| formula | space group | system | functional | result |
|---|---|---|---|---|
| MoPt2Si2Ge | - | (010) slab, around 9 Å in thickness, indices relative to the ordered structure's axes, outermost Si exchanged for V | HSE12s | computed energy gap 0.00 eV |
| Rb2MoO2S2 | C2/c | - | r²SCAN+rVV10 | K_0 20 GPa |
| GaInSb (Ga fraction 0.489) | #216 | substitutionally disordered alloy | HSE06 | computed energy gap 0.50 eV |
| Sr-Mg-Ag-Zn compound SrMgAgZn | #160 | - | r2SCAN | cell length a 4.693 Å; c-axis lattice parameter 16.35 Å; theoretical density 4.555 g/cc; mean nearest-neighbour distance 2.850 Å |